compound & space group & system & method & result \\
\hline
In3GaAlP5 & Cm & at 4 GPa & GGA-PBEsol & V/N 22 Å^3/atom \\
HfSeS & P3m1 & holes & HSE06+SOC & 600 K Seebeck coefficient when doped to 1e+18 carriers per cubic centimeter 535 uV/K; 600 K Seebeck coefficient when doped to 1e+19 carriers per cubic centimeter 341 uV/K; 600 K Seebeck coefficient when doped to 1e+20 carriers per cubic centimeter 174 uV/K; 600 K Seebeck coefficient when doped to 1e+21 carriers per cubic centimeter 69 uV/K \\